| crystal | symmetry | method | result |
|---|---|---|---|
| Ca8As5Br | I-4 | the RPA on formation and cohesion (on r2SCAN's orbitals) | E<sub>coh</sub> (RPA) 3.39 eV/atom |
| orthorhombic ZrNiIr | Imma, #74 | the RPA on formation and cohesion (on r2SCAN's orbitals) | E<sub>coh</sub> (RPA) 6.45 eV/atom |
| orthorhombic PbIn<sub>2</sub>S<sub>4</sub> | Pnma, #62 | the RPA on formation and cohesion (on r2SCAN's orbitals) | E<sub>coh</sub> (RPA) 3.43 eV/atom |
| monoclinic barium hexaselenodiphosphate(IV) | P2<sub>1</sub>/c, #14 | the RPA on formation and cohesion (on r2SCAN's orbitals) | E<sub>coh</sub> (RPA) 3.64 eV/atom; RPA energy of formation ΔE<sub>f</sub> -1.19 eV/atom |